DFT results

| Formula | Symmetry | Method | Result |
|---|---|---|---|
| Tl6O2Se | P31m, #157 | r2SCAN+rVV10 | magnetic moment per formula unit 0.00 μB |
| cerium zirconium carbide CeZrC2 | R-3m, #166 | r2SCAN | net magnetisation per formula unit 0.00 μB |
| indium titanium niobium nitride InTiNbN4 | Cmc2_1, #36 | r2SCAN | total spin moment 0.00 μB/formula unit |
| scandium chromium oxide ScCrO3 | Pnma, #62 | r2SCAN | total magnetic moment 0.00 μB per formula unit |